When VCoNiPt (space group Pmmm, orthorhombic) is calculated with r²SCAN, the electric field gradient V_zz at V is -2.28 ×10²¹ V/m², the asymmetry parameter η of the V EFG tensor is 0.85, the V NQCC (absolute value) is 2.86 MHz, the highest-frequency V NQR line is 0.566 MHz, the electric field gradient V_zz at Co is 2.88 ×10²¹ V/m² and the asymmetry parameter η of the Co EFG tensor is 0.85.